Task: estimate the r2SCAN, at 300 K with vibrations result for Co4Nb9Ge in I4/mcm, No. 140.
Answer: mean atomic volume at T = 300 K (r²SCAN, lattice vibrations included) 15.70 A^3/atom